DFT results

1. Zr5TaC6 [C2/m]: r²SCAN unit cell volume 304.3 Å³, number of atoms in the cell 24, volume per atom 12.68 Å³
2. vanadium iron oxide VFeO$_{3}$ [R32]: SevenNet-l3i5 (machine-learned potential) unit cell volume (hexagonal axes, 30 atoms) 318.4 Å³, volume per atom 10.61 Å³